DFT results

Within DFT (r2SCAN), Ir₄La₂MgSb₃ (space group #115) is found to have a L* of 73, a CIELAB a* of 0.00, a b* of 1 and a C* value in CIELAB color space of 1.

Au₂BaGe₂ (space group #129) was studied in DFT (r2SCAN), where its L* equals 76, its CIELAB a* equals 1, its b* equals 4 and its C* value in CIELAB color space equals 4.

PScV (space group #129) was studied in DFT (r2SCAN), where its L* equals 76, its CIELAB a* equals 3, its b* equals 6 and its C* value in CIELAB color space equals 7.

Within DFT (r2SCAN), TiPdAgIn (space group F-43m) is found to have a L* of 71, a CIELAB a* of -2, a b* of -4 and a C* value in CIELAB color space of 4.

Al₂Ga₃Y (space group #15) was studied in DFT (r2SCAN), where its L* equals 86, its CIELAB a* equals 0.00, its b* equals 0.00 and its C* value in CIELAB color space equals 1.

Within DFT (r2SCAN), Cu₂ScSn₂Zr (space group #156) is found to have a L* of 76, a CIELAB a* of 1, a b* of 3 and a C* value in CIELAB color space of 4.

Within DFT (r2SCAN), C₃NTa₆ (space group #146) is found to have a L* of 78, a CIELAB a* of -1 and a b* of 4.

Zr3Cu2Al4 (space group C2/m) was studied in DFT (r2SCAN), where its L* equals 74, its CIELAB a* equals 0.00, its b* equals 6 and its C* value in CIELAB color space equals 6.

Within r2SCAN+rVV10, Bi₂Pd₄Sr₃ (space group #12) is found to have a L* of 75, a CIELAB a* of 2, a b* of 8 and a C* value in CIELAB color space of 8.

CuMgZnZr (space group #216) was studied in DFT (r2SCAN), where its L* equals 76, its CIELAB a* equals 4, its b* equals -3 and its C* value in CIELAB color space equals 5.

Within DFT (r2SCAN), Ni3Pt (space group I4/mmm) is found to have a L* of 87, a CIELAB a* of 0.00, a b* of -1 and a C* value in CIELAB color space of 1.

Au₂Ga₉In₃ (space group #71) was studied in DFT (r2SCAN), where its L* equals 92, its CIELAB a* equals 0.00, its b* equals 0.00 and its C* value in CIELAB color space equals 0.00.